Calculated properties

WZrK2S6 (No. 123) | PBEsol | volume of the conventional unit cell (Z = 1) 228.3 Å³
Lu2O2Se (No. 164) | HSE06 | unit cell volume 81.70 Å³ | number of formula units Z 1 | volume per atom 16.34 Å³
Zr2S2SeTe (P3m1) | r²SCAN+rVV10 | unit cell volume 152.9 Å³ | number of formula units Z 1
Zn3Hf (No. 63) | r2SCAN | unit cell volume 250.6 Å³ | number of atoms in the cell 16